## Y₆FeSn₂ [P6̄2m], (101̄0) facet, 7.0 Å film
GGA-PBEsol results
magnetic moment: 0.00 μB/atom

## K₃GdSi₂O₇ [P6₃/mcm]
r²SCAN results
magnetic moment: 0.54 μB/atom

## Tl₂CuZnF₆ [I4/mmm]
r2SCAN+U results
magnetic moment: 0.00 μB/atom

## NiGe₂F₆ [C2/m]
r2SCAN+rVV10 results
magnetic moment: 0.22 μB/atom

## Y₃AlTe₆ [I4₁/amd]
r²SCAN results
magnetic moment: 0.00 μB/atom

## Cs₂Rb(CO₃)₂ [C2/m]
r²SCAN results
magnetic moment: 0.09 μB/atom

## WRh3As5 [P-4c2]
r2SCAN+rVV10 results
magnetic moment: 0.00 μB/atom

## K₂HfO₃ [Cmc2₁]
r²SCAN results
magnetic moment: 0.00 μB/atom

## LiNi2As [Fm-3m]
r²SCAN results
magnetic moment: 0.00 μB/atom

## Co₃Pt₂ [Fdd2]
r²SCAN results
magnetic moment: 1.38 μB/atom

## Bi2Ti2O7 [Ima2]
r2SCAN+rVV10 results
magnetic moment: 0.00 μB/atom

## CuCd₂GaTe₄ [I4̄2m]
HSE06+D3 results
magnetic moment: 0.00 μB/atom

## Ba₆Ag₂Al [Immm]
r²SCAN results
magnetic moment: 0.01 μB/atom

## BaLaFe2O5 [P4/mmm]
HLE17 results
magnetic moment: 0.98 μB/atom

## KGeTaO5 [Pnna]
r²SCAN results
magnetic moment: 0.00 μB/atom

## MnFeSi₈ [Cmmm]
LDA results
magnetic moment: 0.03 μB/atom